The neutral Rh vacancy in parkerite-type Rh3Bi2S2 (Wyckoff site 4g, x = 0, y = 0.23, z = 0, rhodium-rich environment) was studied in r²SCAN, where its E_f (unrelaxed) equals 1.19 eV and its total magnetic moment change ΔM equals 0.0 μB.
Within r²SCAN, a neutral Si vacancy in Y4SiSe3 (I4/mmm) (Si-rich) is found to have an E_f (unrelaxed) of 3.01 eV.
Within r²SCAN, the neutral Al vacancy in cubic Ni2MnAl (Fm-3m) (Al-rich limit) is found to have an E_f (unrelaxed) of 3.17 eV.
Within r²SCAN, the neutral Ir vacancy in tetragonal Ir5Sn7 (I4mm) (8d (0.24, 0, 0.32), Ir-rich chemical potentials) is found to have an E_f (unrelaxed) of 1.36 eV and a total magnetic moment change ΔM of 0.0 μB.
A neutral Ge vacancy in YFe2Ge2 (I4/mmm) (Ge-rich) was studied in r²SCAN, where its E_f (unrelaxed) equals 2.76 eV and its total magnetic moment change ΔM equals 1 μB.
The neutral S vacancy in tetragonal Ag2MgSnS4 (P-42m) (S-rich limit) was studied in r²SCAN, where its E_f (unrelaxed) equals 2.77 eV and its total magnetic moment change ΔM equals 0.0 μB.
Within r²SCAN, the neutral Ba vacancy in monoclinic Ba3SrN2F2 (Cm) (2a position, fractional coordinates 0, 0, 0, barium-rich environment) is found to have an E_f (unrelaxed) of 4.32 eV and a total magnetic moment change ΔM of 0.0 μB.
The neutral Ir vacancy in perovskite SrIrO3 (Ir-rich limit) was studied in r²SCAN, where its E_f (unrelaxed) equals 3.43 eV and its total magnetic moment change ΔM equals 3.3 μB.
The neutral Cu vacancy in monoclinic Cu5Si2S7 (Cc) (4a position, fractional coordinates 0.21, 0.34, 0.07, copper-rich environment) was studied in r²SCAN, where its E_f (unrelaxed) equals 1.02 eV and its total magnetic moment change ΔM equals 0.0 μB.
Within r²SCAN, the neutral Co vacancy in orthorhombic Co6GaAl5 (Cmmm) (Wyckoff site 4k, x = 0, y = 0, z = 0.25, cobalt-rich growth) is found to have an E_f (unrelaxed) of 1.26 eV and a total magnetic moment change ΔM of 1.2 μB.
The neutral vanadium vacancy in 1T-VSe2 (P-3m1) (V-rich limit) was studied in r²SCAN+rVV10, where its E_f (unrelaxed) equals 4.44 eV and its total magnetic moment change ΔM equals -3.4 μB.
The neutral Zn vacancy in 10H-ZnS (P6_3mc) (Wyckoff position 2b at (1/3, 2/3, 0.1), in the Zn-rich limit) was studied in r²SCAN, where its E_f (unrelaxed) equals 4.79 eV.
Within r²SCAN, the neutral Ti vacancy in tetragonal TiSb2 (I4/mcm) (Ti-rich limit) is found to have an E_f (unrelaxed) of 2.35 eV and a total magnetic moment change ΔM of 0.0 μB.
Within r²SCAN, the neutral O vacancy in orthorhombic Gd3GaO6 (Cmc2_1) (4a position, fractional coordinates 0, 0.46, 0.71, oxygen-rich environment) is found to have an E_f (unrelaxed) of 5.61 eV and a total magnetic moment change ΔM of 0.0 μB.
The neutral Eu vacancy in hexagonal EuHg3 (P6_3/mmc) (Eu-rich limit) was studied in r²SCAN, where its E_f (unrelaxed) equals 2.34 eV and its total magnetic moment change ΔM equals 7.3 μB.
The neutral Sb vacancy in wurtzite InSb (P6_3mc) (Sb-rich limit) was studied in r²SCAN+rVV10, where its E_f (unrelaxed) equals 3.13 eV.
Within r²SCAN, the neutral Ca vacancy in cubic Ca6HfO8 (Fm-3m) (Ca-rich limit) is found to have an E_f (unrelaxed) of 10.44 eV and a total magnetic moment change ΔM of 2 μB.
The neutral N vacancy in monoclinic C8H8CdN6S2 (P2_1/c) (in the nitrogen-rich limit, 4e position at fractional coordinates 0.12, 0.17, 0.44) was studied in r²SCAN+rVV10, where its E_f (unrelaxed) equals 4.02 eV and its total magnetic moment change ΔM equals 1 μB.
Within r²SCAN+rVV10, the neutral Al vacancy in cubic ordered Ga0.25Al0.75Sb (P-43m) (Al-rich limit) is found to have an E_f (unrelaxed) of 3.33 eV.
The neutral O vacancy in orthorhombic La2ScTaO7 (Imma) (Wyckoff position 16j (0.19, 0.04, 0.62), O-rich limit) was studied in r²SCAN, where its E_f (unrelaxed) equals 7.00 eV and its total magnetic moment change ΔM equals 0.0 μB.
Within r²SCAN, the neutral Rh vacancy in tetragonal Ba8RhPd5 (I-4) (Rh-rich limit) is found to have an E_f (unrelaxed) of 0.49 eV and a total magnetic moment change ΔM of 0.0 μB.